Computed values

- Cd₃ZnS₄ (space group P4̄3m, cubic), S vacancy defect, at the chemical potential limit most favorable to the defect: r2SCAN with HSE06 band edges formation energy with Fermi level in mid gap 1.11 eV
- Bi₂Si₃O₉ (space group P6₃/m, hexagonal), Si vacancy defect, at the chemical potential limit most favorable to the defect: r2SCAN with HSE06 band edges formation energy with Fermi level in mid gap 4.47 eV
- corundum-type Mg₄Nb₂O₉, Al incorporated on the Mg sublattice, 4d site at (1/3, 2/3, 0.31), at the chemical potential limit minimizing the defect formation energy: r2SCAN with HSE06 band edges (remark: further charges may be stable) formation energy with Fermi level in mid gap -0.77 eV
- InSb₂S₄Cl (space group C2/m, monoclinic), H interstitial defect, at the chemical potential limit most favorable to the defect: r2SCAN+rVV10 with HSE06 band edges (remark: further charges may be stable) formation energy with Fermi level in mid gap 0.90 eV
- NaBS₂O₈ (space group P2/c, monoclinic), F incorporated on the O sublattice, Wyckoff site 4g, x = 0.16, y = 0.15, z = 0.99, growth conditions minimizing the defect's E_form: r2SCAN with HSE06 band edges formation energy with Fermi level in mid gap 1.55 eV
- In₄As₃P (space group Pmm2, orthorhombic), P vacancy defect, at the chemical potential limit most favorable to the defect: r2SCAN+rVV10 with HSE06 band edges formation energy with Fermi level in mid gap 2.05 eV
- Al₂MoO₆ (space group P4₂/mnm, tetragonal), interstitial Al, at the chemical potential limit most favorable to the defect: r2SCAN with HSE06 band edges (remark: further charges may be stable) formation energy with Fermi level in mid gap -1.17 eV
- NaPbB5O9 (space group P21/c), Fe on Na's site, in the growth that favours it most: r2SCAN with HSE06 band edges formation energy with Fermi level in mid gap 1.21 eV
- Sb2O3 (space group Pccn), Sb vacancy, in the growth that favours it most: r2SCAN with HSE06 band edges formation energy with Fermi level in mid gap 1.42 eV
- Mg₂SnGeN₄ (space group Pmn2₁, orthorhombic), N vacancy defect, Wyckoff position 2a at (0, 0.36, 0.11), chemical potentials set by the host's decomposition phases: r2SCAN with HSE06 band edges formation energy with Fermi level in mid gap 1.37 eV
- Y₄Zr₃O₁₂ (space group P1̄, triclinic), Mg incorporated on the Y sublattice, 2i, frac. coords. 0.3 0.13 0.61, growth conditions minimizing the defect's E_form: r2SCAN with HSE06 band edges (remark: further charges may be stable) formation energy with Fermi level in mid gap 0.54 eV
- Ruddlesden-Popper Ba2SnO4 (space group I4/mmm), interstitial O, in the growth that favours it most: r2SCAN with HSE06 band edges (remark: further charges may be stable) formation energy with Fermi level in mid gap 1.97 eV